Simulation summary

Calculations on trigonal ordered W0.5Mo0.5Se2 (P-3m1) (at 600 K) with r2SCAN+rVV10 yield a Λ_median of heat-carrying phonons of 64 nm, a median v_g (heat carriers) of 2.7 km s⁻¹ and a median lifetime of the phonons responsible for heat conduction of 21 ps.
With r2SCAN+rVV10, we obtain for monoclinic NaSCN·2H2O (C2/c) an average Bader volume per Na atom of 8.6 Å^3, an average Bader volume per C atom of 11.6 Å^3, an average Bader volume per O atom of 20.0 Å^3, an average Bader volume per N atom of 21.4 Å^3, an average Bader volume per H atom of 2.3 Å^3 and an average Bader volume per S atom of 27.6 Å^3.
With r2SCAN+rVV10, we obtain for Cmcm MgTi2O5(110) on P21/c TaON(100) an interface separation energy of 1.40 J/m², a closest atomic contact across the interface of 1.90 Å and an interface dipole barrier of -1.43 eV.
With HSE06, we obtain for monoclinic Rb6H5Cl (C2/m) a computed smallest valence-to-conduction band separation at the same k-point of 4.40 eV and a computed band gap including spin-orbit coupling of 4.40 eV.
With r2SCAN+rVV10, we obtain for C16H36Ag2N4O5 (C2) a b-axis hole effective mass of 2.3 m0.
With r2SCAN+U, we obtain for MgHfV2O6 (P1) an E_hull of 71 meV per atom, a volumetric mass density of 6.18 g/cm^3 and a formation enthalpy with spin-orbit coupling of -2.989 eV atom⁻¹.
With HSE06, we obtain for the V(Y) defect in O60Y40 glass (mean over sites) (remark: this method missed its lab check; a learned potential made the glass; only 1 of 5 sites gave a value) a vertical trap level above the valence band edge for q = -1 → -2 of 5.58 eV, a -1 → -2 charge transition level below the conduction band bottom, atoms fixed in the relaxed structure of charge state -1 of -0.57 eV, a vertical trap level above the valence band edge for q = -2 → -1 of 0.08 eV and a -2 → -1 charge transition level below the conduction band bottom, atoms fixed in the relaxed structure of charge state -2 of 5.14 eV.
Calculations on the V(N) defect in beta-Si3N4 (site 2c at 1/3 2/3 0.25) with HSE06 (remark: further charges may be stable) yield a spectral width of the emission at T = 300 K (e⁻ capture, initial q = +1) of 0.70 eV.
Calculations on La3Ta2N5S2 (I4/mmm) with r2SCAN shifted to the HSE06 gap yield a refractive index for 589 nm light polarised normal to the c axis of 3.34 and a n_c(589 nm) of 3.19.
With r2SCAN, we obtain for triclinic CsHg (P-1) an average Bader volume per Cs atom of 48.2 Å^3 and an average Bader volume per Hg atom of 49.5 Å^3.
With r2SCAN+rVV10, we obtain for monoclinic ordered K2AuI0.5Br0.5 (P2/m) an E(VB) − E(VB−1) of 0.22 eV.
With HSE06, we obtain for the V(Ge) defect in monoclinic Ge3SeS2 (P2_1/m) (site 2e at 0.26 0.25 0.49) a transition level ε(-1/0) measured from the VBM of 0.02 eV, a transition level ε(-1/0) measured down from the CBM of 0.88 eV, a transition level ε(-2/-1) measured from the VBM of 0.07 eV and a transition level ε(-2/-1) measured down from the CBM of 0.83 eV.
With r2SCAN, we obtain for orthorhombic Zr3O2 (Ama2) an enthalpy of formation of -2.34 eV atom⁻¹.
Calculations on KBa2CoO4 (I4/mmm) with r2SCAN+U yield an average net Bader charge per K atom of 0.80 e, an average net Bader charge per Ba atom of 1.54 e, an average net Bader charge per Co atom of 1.30 e and an average net Bader charge per O atom of -1.29 e.
With AM05, we obtain for Ba2AuSb (P4/mmm) a density of states within about 0.2 eV of the Fermi energy of 0.336 states/eV per atom and an average electron speed at the Fermi level of 5.020 10⁵ m/s.
With r2SCAN+rVV10, we obtain for monoclinic CuIrTe4 (C2/m) (remark: metallic, and in good metals electrons carry most of the heat) a bulk modulus divided by modulus of rigidity of 1.79, a longitudinal elastic wave velocity (v_l) of 3.32 km s⁻¹, a transverse sound velocity of 1.88 km s⁻¹, a mean sound speed of 2.09 km s⁻¹, a T_Debye of 215 K and a minimum lattice contribution to the thermal conductivity of 0.47 W/m-K.
With r2SCAN, we obtain for tetragonal YV2Co2 (I4/mmm) a bare Drude plasma energy of 4.33 eV, an unscreened plasma energy (minimum over polarisation directions) of 3.97 eV, a lowest plasmon frequency of 15.56 eV, a solar absorptance α_s (opaque) of 44 %, a T_lum (film thickness 10 nm) of 19 % and a hyperbolic window width of 0.00 eV.
With r2SCAN+rVV10, we obtain for MgO(100) covered by Zr3Te(100) (remark: this method failed a lab check: work of separation) an interface separation energy of 0.94 J/m².
Calculations on orthorhombic Li2TaN2F (Pmmn) with r2SCAN yield an E_hull of 26 meV per atom, an atomization energy per atom of 5.48 eV atom⁻¹, a volumetric mass density of 6.88 g/cm^3 and a formation enthalpy with spin-orbit coupling of -1.880 eV atom⁻¹.
Calculations on MnWO4 (C2/c) with r2SCAN+U shifted to the HSE06 gap yield a photon energy hν at the 1 per micron onset of direct absorption of 3.36 eV, a computed offset of the absorption onset above the band gap of 0.07 eV, a photon energy hν at the 10 per micron onset of direct absorption of 3.83 eV, a 589 nm absorption coefficient due to k-conserving transitions of 0.00 per μm and a theoretical maximum power conversion efficiency of a 0.5 μm thick solar cell from direct absorption of 1.8 %.
Calculations on the Ba(Hf)–Li(i) center in monoclinic HfO2 with PBE0 yield a binding energy E_b (isolated defects minus complex) for Ba(Hf) (q = -2) + Li(i) (q = +1) -> (Ba(Hf)-Li(i)) (q = -1) of 0.71 eV.
With r2SCAN+U, we obtain for Ti2TaO6 (C2/m) a G of 137 GPa and a Young's modulus E of 347 GPa.
Calculations on tetragonal TiPdAl2 (P4/mmm) with r2SCAN yield a PDOS(E_F) of titanium 3d orbitals per eV per atom of Ti of 1.20, a PDOS(E_F) of palladium 4d orbitals per eV per atom of Pd of 0.23 and a PDOS(E_F) of aluminum 3p orbitals per eV per atom of Al of 0.21.
Calculations on orthorhombic Co6Pd2FeNi (Amm2) with PBEsol yield a magnetic moment per atom of 1.39 Bohr magnetons per atom.
With r2SCAN+U, we obtain for triclinic Mg2FeTeO6 (P1) a Fe 3d electron count per atom (filled states) of 6.2, a Fe 3d-band center vs. VBM (occupied states) of -3.35 eV, a Te 5s electron count per atom (filled states) of 0.7, a Te 5s-band center vs. VBM (occupied states) of -10.99 eV, a Te 5p electron count per atom (filled states) of 1.2 and a Te 5p-band center vs. VBM (occupied states) of -7.02 eV.
Calculations on Ga vacancy in Ca2BiGaO6 (P21/c) (in equilibrium with the phases into which the crystal would decompose) with r2SCAN with HSE06 band edges (remark: further charges may be stable) yield an E_form at the VBM (q = +2) of 1.87 eV, an E_form at the VBM (q = +1) of 2.86 eV, an E_form at the VBM (q = 0) of 4.65 eV, an E_form at the VBM (q = -1) of 6.54 eV and an E_form at the VBM (q = -3) of 9.71 eV.
With r2SCAN, we obtain for rhombohedral Sr3ZnPdO6 (R-3c) a zz component of the Sr electric-field-gradient tensor in its principal axis system of 4.15 ×10²¹ V/m², an EFG asymmetry (Sr) of 0.46, a Sr quadrupolar coupling constant C_Q (absolute value) of 30.6 MHz, a max. NQR freq. (Sr) of 5.02 MHz, a zz component of the Zn electric-field-gradient tensor in its principal axis system of -3.89 ×10²¹ V/m² and an EFG asymmetry (Zn) of 0.00.
With BEEF-vdW, we obtain for hexagonal Hf3C2Sb (P6_3/mmc) (-1.5% biaxial strain in the (0001) plane) a cell volume per atom of 15.5 Å3/atom.
With HSE06 + spin-orbit coupling, we obtain for mobile holes (h⁺) in monoclinic RbH2PO4 (P2_1/m) (remark: The holes are so heavy that they may hop rather than move in bands, which the calculation assumes) a maximum power factor divided by relaxation time at 300 K of 8.3 ×10¹⁰ W/(m K² s), a maximum power factor divided by relaxation time at 600 K of 13 ×10¹⁰ W/(m K² s) and a maximum power factor divided by relaxation time at 900 K of 14 ×10¹⁰ W/(m K² s).
Calculations on orthorhombic SrMgAuGa2 (Imm2) with r2SCAN yield a dip position in the reflection spectrum of 690 nm and a reflectance at the dip minimum of 50 %.
With r2SCAN+rVV10, we obtain for La2SiO5(10-1) covered by Er2O2Se(01-11) an interface separation energy of 0.99 J/m², a closest atomic contact across the interface of 2.19 Å and an interface dipole barrier of 0.43 eV.
Calculations on monoclinic Cd3PtO2(BO3)2 (C2/m) with r2SCAN yield a b-axis hole effective mass of 1.6 m0, a m_h* (∥ c) of 3.4 m0 and a m_h* (⊥ bc plane) of 27 m0.